First-principles data

Ga2 Sb2 Ti5 in Cmce | DFT-r2SCAN | NN Ga–Ga separation 2.59 angstrom | distance between the nearest titanium and gallium atoms 2.61 angstrom | distance between the nearest titanium and antimony atoms 2.79 angstrom